SrI2 (Pnma)
functional: GGA-PBE
cell volume V: 538.7 Å³
number of atoms in the cell: 12

ilmenite-type MnGeO3 (R-3)
functional: r2SCAN+U
volume of the unit cell (hexagonal axes): 314.1 Å³
number of atoms in the cell: 30

BeHgTe2 (P42/m)
functional: r2SCAN+rVV10
unit cell volume: 258.0 Å³
number of atoms in the cell: 8

chalcopyrite GaAgSe2
functional: PET-MAD-S 1.6 (machine-learned potential)
unit cell volume (Z = 4): 397.9 Å³
volume per atom: 24.87 Å³

KTP-type KSnO5As
functional: r2SCAN meta-GGA
cell volume: 995.2 Å³
number of formula units Z: 8

ordered Ag2Zn0.5Cd0.5AlTe4 (C2)
functional: MACE-MPA-0 (machine-learned potential)
conventional cell volume (32 atoms): 1043 Å³

ZnCu3Ag2 (P4/mmm)
functional: HSE06 hybrid DFT
unit-cell volume: 85.83 Å³
number of atoms in the cell: 6

ordered In0.5Al0.5P0.25As0.75 (R3m)
functional: DFT-LDA
unit cell volume (hexagonal axes): 582.2 Å³
number of atoms in the cell: 24
volume per atom: 24.26 Å³